## Cr3N2 [R-3c, No. 167]
SevenNet-0 (machine-learned potential) results
volume of the conventional unit cell (hexagonal axes): 276.3 Å³
number of formula units Z: 6
volume per atom: 9.209 Å³

## LiCuSn2 [P-3m1, No. 164]
GGA-PBE results
volume of the conventional unit cell: 85.58 Å³
number of formula units Z: 1

## InGaBiCl [P63mc, No. 186]
vdW-DF-cx results
volume of the conventional unit cell: 259.0 Å³
number of atoms in the cell: 8
volume per atom: 32.37 Å³

## B5AlSb6 [P3m1, No. 156]
GGA-PBEsol results
volume of the conventional unit cell: 232.3 Å³
number of atoms in the cell: 12
volume per atom: 19.36 Å³

## CaAu6Bi2 [P3m1]
r²SCAN results
volume of the conventional unit cell (Z = 2): 385.2 Å³

## ZrVC2 [R3m, No. 160]
GGA-PBEsol results
volume of the conventional unit cell (hexagonal axes, 12 atoms): 161.4 Å³

## Li16Nb2N8O [R-3, No. 148]
GGA-PBEsol results
volume of the conventional unit cell (hexagonal axes, Z = 3): 787.7 Å³

## CaInNH2 [P-6m2, No. 187]
rev-vdW-DF2 results
volume of the conventional unit cell (5 atoms): 101.6 Å³
volume per atom: 20.32 Å³

## Cs2PdBr4 [P4/mmm]
GGA-PBE results
volume of the conventional unit cell (Z = 1): 313.7 Å³

## BaPdF5 [Immm, No. 71]
r²SCAN results
volume of the conventional unit cell: 263.3 Å³
number of formula units Z: 2

## Al2Ga2N3P [Pm, No. 6]
GGA-PBEsol results
volume of the conventional unit cell (8 atoms): 103.3 Å³
volume per atom: 12.92 Å³

## cubic Rb2SiF6
r²SCAN results
volume of the conventional unit cell: 593.4 Å³
number of formula units Z: 4